Calculated properties

| crystal | space group | method | unit cell volume [Å³] | number of atoms in the cell |
|---|---|---|---|---|
| hexagonal Sc$_3$PdAl$_3$Si$_2$ | P-62m, No. 189 | r²SCAN | 153.5 | 9 |